Compound, Symmetry, System, Method, Remark, Result
silver cadmium vanadium telluride Ag2CdVTe4, "I-42m, #121", "under uniaxial strain of -1.5% in the [001] direction, other dimensions fixed", SevenNet-0 (machine-learned potential), -, lowest optical phonon at the zone centre (negative if imaginary) 23.96 cm⁻¹
NbIr3(100) grown on MgSe2(100), -, -, r²SCAN+rVV10, this method failed a lab check: work of separation, work of separation 2.84 J/m²
manganese cobalt boride Mn3Co20B6, "Fm-3m, #225", calculated at 600 K, r²SCAN, -, cubic forces at classical thermal displacements percent of harmonic 22; four phonon percent of heat carrying phonons scattering 6; tunnelling percent of conductivity 12
potassium hexafluorophosphate, "R-3, #148", -, r²SCAN, -, electronic permittivity by r2SCAN 1.88
niobium(110) grown on YGa2(10-11), -, -, r²SCAN+rVV10, -, work of separation 3.06 J/m²; shortest distance across 2.67 Å; contact potential 0.53 eV
bismuth scandium sulfide BiSc3S6, "P2_1/m, #11", hole carriers, r²SCAN + spin-orbit coupling, -, highest power factor over relaxation time (300 K) 5.5 ×10¹⁰ W/(m K² s); highest power factor over relaxation time (600 K) 12 ×10¹⁰ W/(m K² s); highest power factor over relaxation time (900 K) 18 ×10¹⁰ W/(m K² s)
Na2U2VS6, C2/m, -, r²SCAN, -, site moments (U) 2.02 μB; site moments (V) 2.25 μB
Te0.5Ge0.31Se0.19 glass, -, -, r²SCAN+rVV10, a learned potential made the glass; this method failed its lab check; its conductivities tend to be low, Allen-Feldman thermal conductivity (600 K) 0.131 W/(m K)
Sr7In3O2, Cmmm, -, r²SCAN, "metallic, and in good metals electrons carry most of the heat", bulk over shear modulus 1.46; longitudinal sound speed 4.00 km/s; transverse sound speed 2.39 km/s; mean sound speed 2.65 km/s; Debye temperature 258 K; minimum lattice thermal conductivity 0.52 W/(m K)
scheelite lanthanum niobate, -, calculated at 600 K, r²SCAN, -, cubic forces at classical thermal displacements percent of harmonic 21; four phonon percent of heat carrying phonons scattering 11; tunnelling percent of conductivity 33
gallium fluoride (10-14)/strontium pyroniobate (010), -, -, r²SCAN+rVV10 with HSE06 band edges, -, valence offset (film less substrate) -2.46 eV; conduction offset (film less substrate) 1.25 eV
intermetallic HfPd6Cd, "P4/mmm, #123", -, GGA-PBEsol, -, lowest optical phonon at the zone centre (negative if imaginary) 93.37 cm⁻¹